DFT results

| compound | space group | system | theory | remark | result |
|---|---|---|---|---|---|
| Bi2Se3O9 | P2_1/c | (1 0 -1) surface, top layer O, then O and 2 Se | r2SCAN meta-GGA | - | Δz of surface O (positive away from the slab center) 0.00 Å |
| CeNa2Cl6 | R-3 | - | r2SCAN+rVV10 | - | distance to the convex hull 13 meV/atom; cohesive energy of the solid 3.83 eV atom⁻¹; calculated density 2.70 g/cm3 |
| Ca2MgZn3 | R-3m | - | r2SCAN meta-GGA | - | interband ε_2 at 3 eV 3.5; interband ε_2 at 5 eV 4.4 |
| ScH3 | Fm-3m | electrons | r2SCAN + SOC | The undoped crystal's own electrons and holes change the coefficient by 10 μV/K or more up to 10²¹ per cm³ at 300 K, up to 10²¹ at 600 K and up to 10²¹ at 900 K, and the second set's often at heavier doping and lower temperature too. Those values hang on the overlap, and on giving electrons and holes the same relaxation time. r2SCAN can close a real gap. HSE06 gives these bands no gap | S (600 K, doping 1e+18 cm⁻³) -9 μV K⁻¹; S (600 K, doping 1e+19 cm⁻³) -9 μV K⁻¹; S (600 K, doping 1e+20 cm⁻³) -10 μV K⁻¹; S (600 K, doping 1e+21 cm⁻³) -18 μV K⁻¹ |
| LiGeBO4 | I-4 | at 600 K | r2SCAN meta-GGA | - | a-axis lattice thermal conductivity 9.3 W/m-K; κ_L,b 9.3 W/m-K; c-axis phonon thermal conductivity k_ph 9.2 W/m-K |
| Fe17Th2 | R-3m | - | r2SCAN+DMFT at 600 K with a fixed double counting | - | magnetic-ion character at the poorer band edge in DMFT, set to 0 if gapless or if a wide band determines the gap 0.00 %; average long-lived magnetic moment of the Fe atoms from DMFT 1.25 μ_B |
| Tc2Gd5O12 | C2/m | - | r2SCAN meta-GGA | - | electric field gradient V_zz at Tc 10.3 ×10²¹ V/m²; quadrupole asymmetry parameter for technetium 0.67; Tc quadrupolar coupling magnitude 32.2 MHz; Tc NQR frequency ν_NQR (highest line) 5.16 MHz |
| Pd8Sc2As | P4/mmm | - | r2SCAN meta-GGA | - | absorption cross section per particle volume (C_abs/V) for a small sphere immersed in water, 400 to 700 nm 12 μm²/μm³; absorption cross section per particle volume (C_abs/V) for a small sphere immersed in water, 700 to 1350 nm 3.2 μm²/μm³ |
| Zn4VNb | F-43m | - | r2SCAN meta-GGA | - | interband ε_2 at 3 eV 17; interband ε_2 at 5 eV 7.5 |
| orthorhombic ScLaO3 | Pnma | - | G0W0@r2SCAN (with r2SCAN's spin-orbit coupling added) | - | smallest direct bandgap in single-shot GW (G₀W₀) with spin–orbit effects 6.97 eV; calculated difference between the direct and fundamental band gaps (G0W0+SOC) 0.00 eV |
| Sn3Zr5Si | P6_3/mcm | point defect In_{Sn}, 1 in 12 | HSE06 hybrid DFT | doubtful: it includes the strain energy of another functional's geometry | ΔE_sub 0.81 eV |
| tetragonal YOF | P4/nmm | CB electrons | HSE06 + SOC | - | S (300 K, doping 1e+18 cm⁻³) -416 μV K⁻¹; S (300 K, doping 1e+19 cm⁻³) -225 μV K⁻¹; S (300 K, doping 1e+20 cm⁻³) -92 μV K⁻¹; S (300 K, doping 1e+21 cm⁻³) -79 μV K⁻¹ |
| clinopyroxene ZnSiO3 | - | point defect Cr_{Zn}, site 4e at 0 0.77 0.25 | r2SCAN with HSE06 band edges | - | unpaired-spin count for q = +3 1; unpaired-spin count for q = +2 2; unpaired-spin count for q = +1 3; unpaired-spin count for q = 0 4 |
| C6H4Cl2N2O2 | P2_1/c | - | r2SCAN+rVV10 shifted to the HSE06 gap | - | static refractive index n(0) 1.93; optical permittivity ε_opt 3.74; n at 589 nm 2.10; optical anisotropy Δn in the long-wavelength limit 0.559; optical anisotropy Δn (589 nm) 0.860; direct-transition absorption onset at α = 1 × 10⁴ cm⁻¹ 2.59 eV |
| Ge2As2Te5 | P-3m1 | -2.25% uniaxial strain along [11-20] | HSE06 hybrid DFT | doubtful | calculated lowest direct band-gap energy E_dir 0.556 eV |
| GaFeIr2 | Fm-3m | - | r2SCAN meta-GGA | - | saturation magnetic polarisation J_s 0.97 T; spin polarization P at the Fermi energy -69 % |